We ran hybrid DFT (HSE06) on K6NiC8 (No. 139) and found that its calculated smallest direct gap is 3.38 eV.
When TaNi14Si (No. 123) is calculated with DFT (r2SCAN), the local magnetic moment on Ta is -0.10 μ_B.
When Li5MnH8 (Cmmm) is calculated with hybrid DFT (HSE06), the calculated Eg is 2.85 eV.
When V2MoMnB4 (Pmm2) is calculated with DFT (r2SCAN), the elastic modulus c11 is 590 GPa, the elastic modulus c12 is 142 GPa, the elastic modulus c13 is 112 GPa, the elastic modulus c22 is 495 GPa, the elastic modulus c23 is 135 GPa and the elastic modulus c33 is 547 GPa.
When Sr2FeO4 (No. 14) is calculated with r2SCAN+U, the n(Fe 3d) per atom summed over filled states is 5.7, the occupied Fe 3d band center relative to the valence band maximum is -4.79 eV, the n(O 2p) per atom summed over filled states is 5.1 and the occupied O 2p band center relative to the valence band maximum is -2.13 eV.
We ran DFT (r2SCAN) on Sc3Rh4Ge (No. 123) and found that its principal component of the electric field gradient at the rhodium site is 3.42 ×10²¹ V/m², its EFG asymmetry parameter η at the Rh site is 0.12, its principal component of the electric field gradient at the germanium site is 0.93 ×10²¹ V/m², its EFG asymmetry parameter η at the Ge site is 0.00, its magnitude of the Ge quadrupole coupling constant is 4.40 MHz and its highest-frequency Ge NQR line is 0.734 MHz.
When Ti2Ni3Si4 (Cmce) is calculated with DFT (r2SCAN), the Re εr at 633 nm wavelength is 5.5 and the ε2 at 633 nm is 20.
When a Bi_Sc center in BaScO3 (No. 221) (substitution level 1/8) is calculated with DFT (PBEsol), the mean density of states in a window of roughly ±0.4 eV centred on EF is 0.845 states/eV per atom.
We ran DFT (r2SCAN) on HfTa5 (No. 65) and found that its hyperbolic bandwidth is 0.00 eV and its average interband dielectric loss factor ε″ over the 800–2500 nm band is 38.
We ran hybrid DFT (HSE06) on a neutral V_Zr center (12-fold site) in Zr4MoIn3 (No. 123) (32-atom simulation cell, with respect to the elemental phases) (remark: doubtful: it includes the strain energy of another functional's geometry) and found that its E_form is 1.01 eV.
We ran GFN1-xTB (tight binding) on GeSi7 (Cm) (-0.8% biaxial strain in the (010) plane) and found that its volume is 22.0 A^3/atom.
We ran DFT (r2SCAN) on MgPd2 (No. 62) and found that its unscreened free-carrier plasma energy ħω_p is 4.68 eV, its lowest of the three principal unscreened plasma energies is 3.74 eV, its −ε1/ε2 at 633 nm is 0.52, its fraction of incident sunlight absorbed by an opaque specimen is 35 %, its daylight transmission at 10 nm thickness is 28 % and its hyperbolic bandwidth is 0.00 eV.